When ZnCdMgS3 (Cm) is calculated with MS0, the unit cell volume (Z = 2) is 270.1 Å³ and the volume per atom is 22.51 Å³.
We ran N12 on Sn2TiWS8 (C2/m) and found that its cell volume (24 atoms) is 520.1 Å³.
When Sc4AsP2Te (Cmmm) is calculated with rev-vdW-DF2, the cell volume V is 330.6 Å³ and the number of atoms in the cell is 16.
We ran PET-OMat-S+D3(BJ) (machine-learned potential) on CaThBr6 (Pmma) and found that its unit cell volume is 460.4 Å³, its number of atoms in the cell is 16 and its volume per atom is 28.78 Å³.
We ran r2SCAN+rVV10 on UK2GeO6 (P4_2/m) and found that its cell volume V (20 atoms) is 319.4 Å³.
We ran HSE on PbSnSSe (P2/m) and found that its unit cell volume (8 atoms) is 216.9 Å³.
When Sn2O (C222) is calculated with r2SCAN+rVV10, the unit cell volume is 880.6 Å³ and the number of formula units Z is 12.
We ran HSE on HgLiB3O6 (C2/m) and found that its unit cell volume is 636.7 Å³ and its number of atoms in the cell is 44.